Q: What does DFT-r2SCAN give for Li3Ag6In (P21/m)?
A: The spin polarisation of the current, negative for the minority spin is 0.00 %, the lowest plasma frequency of any direction is 4.70 eV, the highest plasma frequency of any direction is 6.22 eV, the resistivity times mean free path is 15.5 10⁻¹⁶ Ω m², the resistivity times mean free path, along the best axis is 11.7 10⁻¹⁶ Ω m² and the resistivity times mean free path, along the worst axis is 19.2 10⁻¹⁶ Ω m².

Q: What does r²SCAN+rVV10 give for InSn₃Te₄ (P4/mmm, No. 123)?
A: The spin polarisation of the current, negative for the minority spin is 0.00 %, the root-mean-square Fermi velocity is 6.39 10⁵ m/s, the lowest plasma frequency of any direction is 1.93 eV, the resistivity times mean free path is 50.1 10⁻¹⁶ Ω m², the resistivity times mean free path, along the best axis is 40.5 10⁻¹⁶ Ω m² and the resistivity times mean free path, along the worst axis is 95.6 10⁻¹⁶ Ω m².